Calculated properties

r²SCAN+rVV10 predicts that As (R-3m) has a bulk modulus B0 of 30 GPa.